First-principles data

- SrY2Te3 in No. 194: r²SCAN unit cell volume (12 atoms) 381.4 Å³
- MgPdO3 in No. 148: r2SCAN+rVV10 unit cell volume (hexagonal axes) 312.9 Å³, number of atoms in the cell 30
- GST-124 (GeSb2Te4) in No. 119: optB88-vdW unit cell volume 470.0 Å³, number of formula units Z 2, volume per atom 33.57 Å³
- Ti2CuSn in No. 63: r²SCAN unit cell volume (16 atoms) 267.2 Å³